Crystal; Space group; Functional; Remark; Highest-frequency Γ mode without LO–TO splitting [cm-1]
Nb₂HfS₆; P3̄1m, #162; rVV10; without LO-TO splitting; 348